Computed values

At the r²SCAN+rVV10 shifted to the HSE06 gap level, monoclinic C6H4N3NaO3S (P21/c) shows a refractive index at 589 nm (along b) of 1.65, a refractive index at 589 nm (at 43° from c) of 1.70 and a refractive index at 589 nm (at 45° from a) of 2.07.
According to r²SCAN+rVV10 shifted to the HSE06 gap, monoclinic Zr2HfS6 (C2/m) has a refractive index at 589 nm (at 29° from a) of 2.92, a refractive index at 589 nm (along b) of 3.47 and a refractive index at 589 nm (at 43° from c) of 3.48.
According to r²SCAN+rVV10 shifted to the HSE06 gap, triclinic Nb2SiTe4 (P-1) has a refractive index at 589 nm (at 29° from b) of 3.78, a refractive index at 589 nm (at 17° from a) of 4.66 and a refractive index at 589 nm (along c) of 4.59.
According to r²SCAN shifted to the HSE06 gap, monoclinic Pd3CuF9 (Cc) has a refractive index at 589 nm (along b) of 2.15, a refractive index at 589 nm (along c) of 2.23 and a refractive index at 589 nm (perpendicular to the bc plane) of 2.39.
According to r²SCAN+rVV10 shifted to the HSE06 gap, tetragonal NbLi2RbS4 (I-42m) has a refractive index at 589 nm (across c) of 2.36 and a refractive index at 589 nm (along c) of 2.40.
At the r²SCAN shifted to the HSE06 gap level, tetragonal Zn2TlNaF6 (P4/mmm) shows a refractive index at 589 nm (across c) of 1.68 and a refractive index at 589 nm (along c) of 1.67.
At the r²SCAN shifted to the HSE06 gap level, rhombohedral YRaKB6O12 (R3) shows a refractive index at 589 nm (across c) of 1.66 and a refractive index at 589 nm (along c) of 1.58.
According to r²SCAN+rVV10 shifted to the HSE06 gap, triclinic C9H11NOS (P-1) has a refractive index at 589 nm (at 40° from c) of 1.59, a refractive index at 589 nm (at 27° from b) of 1.73 and a refractive index at 589 nm (at 49° from a) of 2.08.
According to r²SCAN shifted to the HSE06 gap, orthorhombic BaZnTeO3Cl2 (Pnma) has a refractive index at 589 nm (along a) of 1.86, a refractive index at 589 nm (along b) of 1.85 and a refractive index at 589 nm (along c) of 1.84.
According to r²SCAN+U shifted to the HSE06 gap, monoclinic NbMnSr2O6 (C2/m) has a refractive index at 589 nm (nearly perpendicular to the ab plane) of 2.11, a refractive index at 589 nm (at 9° from a) of 2.24 and a refractive index at 589 nm (along b) of 2.26.
According to r²SCAN shifted to the HSE06 gap, monoclinic Mg2B2O5 (dimagnesium diborate) (P21/c) has a refractive index at 589 nm (along b) of 1.59, a refractive index at 589 nm (at 32° from a) of 1.63 and a refractive index at 589 nm (at 47° from c) of 1.66. Experimentally, it has a refractive index of 1.639 (suanite, at 589 nm, biaxial crystal).
According to r²SCAN+rVV10 shifted to the HSE06 gap, triclinic PtLa4Br5 (P-1) has a refractive index at 589 nm (at 6° from a) of 1.59, a refractive index at 589 nm (nearly perpendicular to the ab plane) of 1.49 and a refractive index at 589 nm (at 8° from b) of 1.82.